Task: estimate the DFT (PBEsol) result for InGa3Al4As8 [#5] (under an applied pressure of 1.5 GPa).
Answer: hole conductivity effective mass (directional harmonic mean) 0.161 mₑ

Task: estimate the DFT (PBEsol) result for MnCrF5 [#15] (remark: doubtful).
Answer: hole conductivity effective mass (directional harmonic mean) 1.582 mₑ

Task: estimate the WC result for SrSn5Te6 [#12].
Answer: hole conductivity effective mass (directional harmonic mean) 0.096 mₑ

Task: estimate the LAK result for Sr4TiGeO8 [#65] (at the lattice parameters of Sr4SiGeO8) (remark: doubtful).
Answer: hole conductivity effective mass (directional harmonic mean) 1.437 mₑ

Q: What does HLE16 give for K3Ba6SbP2O3 [#12]?
A: The hole conductivity effective mass (directional harmonic mean) is 0.528 mₑ.

Q: What does SCAN give for W3Se2Te4 [#156]?
A: The hole conductivity effective mass (directional harmonic mean) is 0.602 mₑ.

Q: What does MVS give for C18H10Br2N2 [P21/c]?
A: The hole conductivity effective mass (directional harmonic mean) is 2.843 mₑ.

Q: What does MS0 give for Ca2AlTaO6 [R-3] (remark: doubtful)?
A: The hole conductivity effective mass (directional harmonic mean) is 2.704 mₑ.

Q: What does DFT-LDA give for a freestanding sheet of Ca2HgBr6 [#12] (number of layers: 3) (remark: doubtful)?
A: The hole conductivity effective mass (directional harmonic mean) is 0.816 mₑ.

Task: estimate the DFT (PBEsol) result for NbVO5 [P4/nmm] (+2% uniaxial strain along [001], other dimensions held).
Answer: hole conductivity effective mass (directional harmonic mean) 2.135 mₑ

Q: What does DFT (PBEsol) give for GaAlSTeSe [#1]?
A: The hole conductivity effective mass (directional harmonic mean) is 0.491 mₑ and the median optical transition energy is 4.769 eV.

Q: What does r2SCAN meta-GGA give for Cs2SnBr2Cl2I2 [#69] (remark: doubtful)?
A: The hole conductivity effective mass (directional harmonic mean) is 0.999 mₑ.